First-principles data

crystal  space group  functional  result
cubic AgCuSrBa  F-43m, #216  DFT-HSE06  conventional cell volume 506.3 Å³; number of atoms in the cell 16
trigonal NbTaBaF6  P312, #149  DFT-HSE06  conventional cell volume 135.4 Å³; number of atoms in the cell 9; volume per atom 15.05 Å³
defect chalcopyrite cadmium indium telluride  -  rev-vdW-DF2  conventional cell volume 497.8 Å³; number of atoms in the cell 14
Sn2STe  R-3m  rev-vdW-DF2  conventional cell volume (hexagonal axes) 338.2 Å³; number of formula units Z 3